[DFT-r2SCAN] rhombohedral IrRh₃K₄S₈ [R3̄m, no. 166]: E above hull = 0.0 meV per atom, cohesive energy = 4.08 eV atom⁻¹, volumetric mass density = 4.75 g/cm^3, SOC-corrected formation energy = -0.929 eV atom⁻¹, E_coh (SOC) = 3.99 eV atom⁻¹